Computed values

Q: What does HISS give for Cd3Zn2Te5 (Cm)?
A: The unit cell volume is 642.2 Å³ and the number of atoms in the cell is 20.

Task: estimate the r²SCAN result for Li2Cu2ZrS4 (C2/m).
Answer: unit cell volume (18 atoms) 307.4 Å³

Q: What does r²SCAN give for Ba2Mg3GeSb2 (P63/mmc)?
A: The unit cell volume (16 atoms) is 511.2 Å³.

Task: estimate the PBE result for Eu3Ge4 (Immm).
Answer: unit cell volume 351.7 Å³ and number of formula units Z 2

Q: What does PBEsol give for LiAgSe (P21)?
A: The unit cell volume is 218.8 Å³, the number of atoms in the cell is 12 and the volume per atom is 18.24 Å³.

Task: estimate the EAM (force field) result for TaWMo (I4mm).
Answer: unit cell volume 98.61 Å³ and number of formula units Z 2

Q: What does r²SCAN give for LaMn2Ge2 (Fmmm)?
A: The unit cell volume is 402.4 Å³ and the number of atoms in the cell is 20.

Q: What does r2SCAN+rVV10 give for CdI2 (Pnma)?
A: The unit cell volume (12 atoms) is 431.3 Å³.

Task: estimate the r²SCAN result for Ag3O (P-31m).
Answer: unit cell volume 121.9 Å³ and number of atoms in the cell 8

Q: What does r²SCAN give for Gd3AuN (Pm-3m)?
A: The unit cell volume is 110.9 Å³ and the number of atoms in the cell is 5.

Q: What does PBEsol give for LaCo2Ge2 (I4/mmm)?
A: The unit cell volume is 165.4 Å³ and the number of atoms in the cell is 10.

Q: What does r2SCAN+rVV10 give for TlAgGeSe3 (P21/m)?
A: The unit cell volume is 317.6 Å³ and the number of atoms in the cell is 12.

Q: What does PBEsol give for MoPt3Cu2 (P4/mmm)?
A: The unit cell volume (6 atoms) is 82.53 Å³.

Q: What does PET-OMat-S (machine-learned potential) give for Li2CdGeSe4 (I-42m)?
A: The unit cell volume (16 atoms) is 364.5 Å³.

Task: estimate the PBEsol result for B5N2P2Sb (R3m).
Answer: unit cell volume (hexagonal axes, 30 atoms) 310.1 Å³

Task: estimate the HSE06 result for Li2YAlSe2S2 (C2).
Answer: unit cell volume (16 atoms) 382.1 Å³

Q: What does HSE06 give for chalcopyrite CuGaS2?
A: The unit cell volume (Z = 4) is 303.2 Å³ and the volume per atom is 18.95 Å³.

Task: estimate the SevenNet-0 (machine-learned potential) result for rock-salt InP (Fm-3m).
Answer: unit cell volume 169.3 Å³ and number of formula units Z 4

Task: estimate the r²SCAN result for BaAcAg4 (P6/mmm).
Answer: unit cell volume (Z = 1) 171.5 Å³

Q: What does HSE06 give for In5SbAs4 (I-4)?
A: The unit cell volume (20 atoms) is 594.2 Å³.

Q: What does r2SCAN+rVV10 give for Li3MgMn2N3 (Imm2)?
A: The unit cell volume (Z = 2) is 184.5 Å³.

Task: estimate the r2SCAN+rVV10 result for C6H4BO2Br (C2/c).
Answer: unit cell volume (56 atoms) 641.8 Å³

Q: What does r²SCAN give for HfTiMoAl (P4mm)?
A: The unit cell volume (Z = 1) is 69.44 Å³.

Task: estimate the r2SCAN+rVV10 result for LiMgSb (Pnma).
Answer: unit cell volume (12 atoms) 281.8 Å³

Q: What does r²SCAN give for GaAl3N4 (C2/m)?
A: The unit cell volume is 136.4 Å³ and the number of formula units Z is 2.

Q: What does MACE-MPA-0 (machine-learned potential) give for YScO3 (P3m1)?
A: The unit cell volume (5 atoms) is 63.34 Å³ and the volume per atom is 12.67 Å³.

Task: estimate the r2SCAN+rVV10 result for C12H12HoNaO12 (C2221).
Answer: unit cell volume (152 atoms) 1509 Å³

Task: estimate the PET-MAD-S 1.6 (machine-learned potential) result for GaAs (P63/mmc).
Answer: unit cell volume 76.74 Å³ and number of atoms in the cell 4

Task: estimate the LDA result for SrVNiAs2 (I-4m2).
Answer: unit cell volume 182.6 Å³ and number of formula units Z 2

Q: What does SevenNet-l3i5 (machine-learned potential) give for BaIrSiO6 (P312)?
A: The unit cell volume is 127.6 Å³, the number of atoms in the cell is 9 and the volume per atom is 14.18 Å³.

Task: estimate the r²SCAN result for B3 MgO.
Answer: unit cell volume (Z = 4) 95.47 Å³ and volume per atom 11.93 Å³

Task: estimate the PBEsol result for NiBiSe (P213).
Answer: unit cell volume 232.6 Å³ and number of atoms in the cell 12